Calculated properties

Calculations on hexagonal In3Cu2Ti3 [P-62m] (ε_biax = +0.8% in the (0001) plane) with HSE06 hybrid DFT (remark: doubtful) yield a volume of 17 Å³ per atom.
Calculations on a film of hexagonal LiPd(10-11) on zircon-type YVO4(100) with r²SCAN+rVV10 yield a shortest distance across of 1.88 Å and an interface dipole of -0.811 eV.
Calculations on tetragonal Cr2La2O3S2 [I4/mmm] with r²SCAN+rVV10 (remark: not the ground state) yield a density of states within about 0.2 eV of the Fermi level of 0.258 states/eV per atom, a spin polarisation near the Fermi level of 98.30 % and a largest spin moment on one atom of 3.252 μB.
Calculations on monoclinic InGeF7 [P21] with r2SCAN meta-GGA yield a largest Pockels coefficient of 0.43 pm/V, a largest n3r of 1.51 pm/V and a largest n3r over the permittivity along the field of 0.18 pm/V.
Calculations on a native O interstitial in tetragonal NbLaO4 [I41/a] (at the defect's most favorable μ limit) with r²SCAN with HSE06 band edges yield a formation energy with Fermi level in mid gap of 1.48 eV.
With r²SCAN with HSE06 band edges, we obtain for a substitutional F impurity at the O site in orthorhombic MgSe2O5 [Pbcn] (Wyckoff 8d, x = 0.19, y = 0.21, z = 0.16) a transition level above valence band (+1/0) of 2.15 eV, a transition level below conduction band (+1/0) of 2.25 eV, a transition level above valence band (0/-1) of 2.69 eV and a transition level below conduction band (0/-1) of 1.71 eV.
Calculations on a Cu-on-In antisite defect in tetragonal In2CuAgS4 [I-42m] with r²SCAN with HSE06 band edges yield a unpaired electrons (charge 0) of 2 and a unpaired electrons (charge -1) of 1.
Calculations on La5Cu4Zn [P4/mmm] with r2SCAN meta-GGA yield an interband ε2 (0.5 eV) of 43, an interband ε2 (0.75 eV) of 30, an interband ε2 (1 eV) of 21, an interband ε2 (1.25 eV) of 18, an interband ε2 (1.5 eV) of 17 and an interband ε2 (2 eV) of 17.
With r2SCAN meta-GGA, we obtain for rhombohedral TaCr3S8 [R-3m] an elastic constant (C11) of 84.2 GPa, an elastic constant (C12) of 39.5 GPa, an elastic constant (C13) of 28.5 GPa, an elastic constant (C33) of 99.8 GPa, an elastic constant (C44) of 25.6 GPa and an elastic constant (C14) of 2.5 GPa.
With BEEF-vdW, we obtain for trigonal Pd3Pt2Si4 [P3m1] (P = 2.5 GPa) a density of states within about 0.2 eV of the Fermi level of 0.372 states/eV per atom.
With r2SCAN meta-GGA, we obtain for tetragonal AlNi6Mn [P4/mmm] a unscreened plasma energy of free electrons of 5.25 eV, a lowest plasmon of 11.69 eV, a plasmonic quality −ε1/ε2 at 633 nm of 0.16, a sunlight absorbed by an opaque piece of 36 %, a daylight through a 10 nm film of 17 % and a width of hyperbolic range of 0.00 eV.
With r2SCAN meta-GGA, we obtain for monoclinic Sn2La4O [P21/m] a net moment of 0.3 μB per atom.
Calculations on monoclinic In2Mn3Cl8 [C2/m] with r²SCAN+U+rVV10 yield an electron mass (normal to the ab plane) of 4.2 m_e, an electron mass (along b) of 5.0 m_e and an electron mass (along a) of 5.6 m_e.
With r²SCAN+U, we obtain for a configurationally random alloy of Bi2Fe3AlO9 [Pbam] a mean sizes of spin moments in atomic spheres (Fe) of 3.83 μB and a mean sizes of spin moments in atomic spheres (O) of 0.08 μB.
With r²SCAN+U, we obtain for monoclinic V4Cr2O13 [P21/c] a shear modulus of 33.2 GPa, a Young's modulus of 81.1 GPa, a Poisson ratio of 0.22, a density of 3.13 g/cm³, a hydrostatic bulk modulus of 39.2 GPa and a universal anisotropy index of 1.7.
Calculations on KYS2 [R-3m] with r²SCAN+rVV10 yield a rms displacement along one axis at 0 K (K) of 0.059 Å, a rms displacement along one axis at 0 K (Y) of 0.040 Å and a rms displacement along one axis at 0 K (S) of 0.052 Å.
Calculations on orthorhombic CrIrAl2O8 [Cmmm] with DFT (PBEsol) yield an energy of formation of -2.0 eV per atom.
Calculations on monoclinic AlGaZnAg3 [P21/m] with r2SCAN meta-GGA yield a plasma frequency of 6.33 eV, a rms Fermi velocity of 9.59 ×10⁵ m/s, a resistivity times mean free path of 12.6 ×10⁻¹⁶ Ω m², a lowest plasma frequency of 5.49 eV, a highest plasma frequency of 7.14 eV and a resistivity times mean free path along best axis of 9.86 ×10⁻¹⁶ Ω m².
With HSE06 hybrid DFT, we obtain for monoclinic Cd5HgO6 [C2/m] a theoretical least direct gap of 0.33 eV, a theoretical band gap with spin-orbit coupling of 0.24 eV and a theoretical least direct gap with spin-orbit coupling of 0.30 eV.
Calculations on TiMn3Ga2C2 [P3m1] with r2SCAN meta-GGA yield a field gradient Vzz (Ti) of 1.99 ×10²¹ V/m², a field gradient's asymmetry (Ti) of 0.00, a quadrupole coupling size (Ti) of 11.9 MHz and a highest NQR line (Ti) of 2.54 MHz.
With r2SCAN meta-GGA, we obtain for monoclinic Mg7Ce4Ge6 [C2/m] a magnetisation of 0.16 T.
With r2SCAN meta-GGA, we obtain for rhombohedral SnAu4Ca3 [R-3m] a unscreened plasma energy of free electrons of 4.02 eV, a least unscreened plasma energy over polarisations of 3.80 eV, a lowest plasmon of 11.53 eV, a plasmonic quality −ε1/ε2 at 633 nm of 0.48, a sunlight absorbed by an opaque piece of 34 % and a daylight through a 10 nm film of 24 %.
With r2SCAN meta-GGA, we obtain for NaRa2AmO6 [Fm-3m] a distance to the next conduction band of 0.00 eV and a distance to the next valence band of 0.71 eV.
Calculations on rhombohedral InNa3Cl6 [R3] (P = 2 GPa) with HSE06 hybrid DFT yield a volume of 24 Å³ per atom.